r2SCAN+rVV10 gives Y4SnTe3 [Cmmm] an elastic constant (C11) of 109 GPa, an elastic constant (C12) of 15.9 GPa, an elastic constant (C13) of 64.3 GPa, an elastic constant (C22) of 157 GPa, an elastic constant (C23) of 17.3 GPa and an elastic constant (C33) of 110 GPa. r2SCAN predicts that intermetallic CaPdAl9 [#194] has a plasma frequency of 4.52 eV, a rms Fermi velocity of 7.06 ×10⁵ m/s, a resistivity times mean free path of 17.8 ×10⁻¹⁶ Ω m², a lowest plasma frequency of 4.34 eV, a highest plasma frequency of 4.61 eV and a resistivity times mean free path along best axis of 17.2 ×10⁻¹⁶ Ω m².